Calculated properties

Compound & Space group & System & Theory & Result & experiment \\
\hline
HfP₂Se₆ & R3, #146 & - & r2SCAN+rVV10 & isochoric heat capacity (50 K) 78.3 J/(mol K); isochoric heat capacity (100 K) 137.7 J/(mol K); isochoric heat capacity (200 K) 185.4 J/(mol K); isochoric heat capacity (298 K) 203.4 J/(mol K); isochoric heat capacity (600 K) 218.7 J/(mol K); isochoric heat capacity (1000 K) 222.3 J/(mol K) & - \\
Ru₄HoB₄ & I4₁/acd, #142 & - & DFT-r2SCAN & energy above hull 0.0 meV/atom; states at Fermi level 0.77 per eV per atom; unenhanced Sommerfeld coefficient 16.29 mJ/(mol K²); density 9.84 g/cm³ & - \\
Ni₂Y & Fd-3m, #227 & - & PBEsol+DMFT & electronic heat capacity coefficient γ 3.093 mJ/(mol K²) & - \\
Pr₇C₃Br₁₀ & P-1, #2 & - & r2SCAN+rVV10 & energy above hull 0.0 meV/atom; states at Fermi level 0.14 per eV per atom; unenhanced Sommerfeld coefficient 6.6 mJ/(mol K²); density 5.18 g/cm³ & - \\
Cu₃YbBa₂O₇ & Pmmm, #47 & - & DFT-r2SCAN & energy above hull 9 meV/atom; cohesive energy 4.87 eV/atom; states at Fermi level 0.20 per eV per atom; unenhanced Sommerfeld coefficient 6.1 mJ/(mol K²); density 7.32 g/cm³ & - \\
TiTaZn2 & P4mm & - & DFT-r2SCAN & energy above hull 114 meV/atom; cohesive energy 4.00 eV/atom; states at Fermi level 0.45 per eV per atom; unenhanced Sommerfeld coefficient 4.28 mJ/(mol K²); density 9.51 g/cm³; formation energy with spin-orbit coupling -0.105 eV/atom & - \\
MnTi₃ & Immm, #71 & - & r2SCAN, harmonic, at constant volume & harmonic heat capacity at 298 K by r2SCAN 91.2 J/(mol K) & - \\
Al₂Pt₂CoCrTi₂ & F222, #22 & - & PBEsol+DMFT & electronic heat capacity coefficient γ 17.712 mJ/(mol K²) & - \\
AuPdSrAsSb & P4/nmm, #129 & - & PBEsol+DMFT & electronic heat capacity coefficient γ 3.355 mJ/(mol K²) & - \\
Tl2Ra2Ca2Cu3O10 & Imm2 & - & r2SCAN+U & states at Fermi level 0.03 per eV per atom; unenhanced Sommerfeld coefficient 1.5 mJ/(mol K²); density 7.71 g/cm³; formation energy with spin-orbit coupling -1.777 eV/atom; states at Fermi level with spin-orbit coupling 0.03 per eV per atom & - \\
Ga₅Ag₆ & C2/m, #12 & - & DFT-r2SCAN & energy above hull 96 meV/atom; cohesive energy 2.77 eV/atom; states at Fermi level 0.29 per eV per atom; unenhanced Sommerfeld coefficient 7.6 mJ/(mol K²); density 8.55 g/cm³ & - \\
Sc₅Sb₃S & P6₃/mcm, #193 & - & DFT-r2SCAN & vibrational entropy (50 K) 25.2 J/(mol K); vibrational entropy (100 K) 93.6 J/(mol K); vibrational entropy (200 K) 211.5 J/(mol K); vibrational entropy (298 K) 293.4 J/(mol K); vibrational entropy (600 K) 444.6 J/(mol K); vibrational entropy (1000 K) 558.0 J/(mol K) & - \\
Zn₁₁Nd & Pm-3m, #221 & temperature: melting, phases: both & ab initio molecular dynamics (r2SCAN, at a learned potential's melting point) & heat of fusion by ab initio dynamics 174 kJ/mol; change of volume on melting 6.5 %; density of the melt at the calculated melting point, by ab initio dynamics 6.58 g/cm³; mean diffusion coefficient of the melt's atoms at the calculated melting point, by ab initio dynamics 1.9 10⁻⁵ cm²/s; density of states at the Fermi level of the melt at the calculated melting point, by ab initio dynamics 0.34 per eV and atom; volume of the crystal at the calculated melting point, by ab initio dynamics 17.06 Å³ per atom & - \\
Ti₄C₃O & Cmmm, #65 & - & PBEsol+DMFT & electronic heat capacity coefficient γ 5.984 mJ/(mol K²) & - \\
YPtAu2 & I-4m2 & - & DFT-r2SCAN & energy above hull 69 meV/atom; cohesive energy 4.96 eV/atom; states at Fermi level 0.27 per eV per atom; unenhanced Sommerfeld coefficient 2.56 mJ/(mol K²); density 15.05 g/cm³; formation energy with spin-orbit coupling -0.789 eV/atom & - \\
V₄SiSe₈ & F-43m, #216 & - & DFT-r2SCAN & vibrational entropy (50 K) 36 J/(mol K); vibrational entropy (100 K) 130 J/(mol K); vibrational entropy (200 K) 294 J/(mol K); vibrational entropy (298 K) 410 J/(mol K); vibrational entropy (600 K) 627 J/(mol K); vibrational entropy (1000 K) 790 J/(mol K) & - \\
FeHf₄Si & P4/mcc, #124 & - & DFT-r2SCAN & energy above hull 84 meV/atom; cohesive energy 6.17 eV/atom; states at Fermi level 0.56 per eV per atom; unenhanced Sommerfeld coefficient 7.86 mJ/(mol K²); density 11.97 g/cm³; formation energy with spin-orbit coupling -0.379 eV/atom & - \\
Ti3Sn & Pm-3m & +0.8% biaxial strain in the (001) plane & PBEsol+DMFT & electronic heat capacity coefficient γ 17.912 mJ/(mol K²) & - \\
zirconium oxide (ZrO2) & C2/m, #12 & - & r2SCAN, harmonic & ratio of the lowest phonon gap's upper edge to its lower (1 if there is no gap) by r2SCAN 1; zero-point energy by r2SCAN 66.8 meV per atom; vibrational entropy at 298 K by r2SCAN 57.9 J/(mol K) & ZrO2 (α, P21/c): standard entropy = 50.36 J/(mol K) (298 K) \\
Rh₂YSi₄ & Pnma, #62 & - & DFT-r2SCAN & energy above hull 82 meV/atom; cohesive energy 5.58 eV/atom; states at Fermi level 0.18 per eV per atom; unenhanced Sommerfeld coefficient 2.87 mJ/(mol K²); density 6.23 g/cm³ & - \\
(001)-oriented ZnTa₂Ti₂ surface & Fmmm, #69 & 11.0 Å slab & PBEsol+DMFT & electronic heat capacity coefficient γ 16.185 mJ/(mol K²) & - \\
MnYF₅ & C2/c, #15 & - & r2SCAN+U & vibrational entropy (50 K) 18.2 J/(mol K); vibrational entropy (100 K) 60.2 J/(mol K); vibrational entropy (200 K) 136.5 J/(mol K); vibrational entropy (298 K) 193.9 J/(mol K); vibrational entropy (600 K) 307.3 J/(mol K); vibrational entropy (1000 K) 394.1 J/(mol K) & - \\
Ta₆O & C2/m, #12 & - & DFT-r2SCAN & energy above hull 9 meV/atom; cohesive energy 7.85 eV/atom; states at Fermi level 0.52 per eV per atom; unenhanced Sommerfeld coefficient 8.54 mJ/(mol K²); density 16.06 g/cm³; formation energy with spin-orbit coupling -0.626 eV/atom & - \\
MoWSe₂S₂ & P3m1, #156 & - & r2SCAN+rVV10 & vibrational entropy (50 K) 10.8 J/(mol K); vibrational entropy (100 K) 40.2 J/(mol K); vibrational entropy (200 K) 103.8 J/(mol K); vibrational entropy (298 K) 153.0 J/(mol K); vibrational entropy (600 K) 250.8 J/(mol K); vibrational entropy (1000 K) 325.8 J/(mol K) & - \\